Cd₂Hg₂S₅Zn (I4̄m2), biaxially strained by -1% in the (001) plane | PBEsol (remark: without LO-TO splitting) | highest optical phonon frequency at Γ: 297 cm-1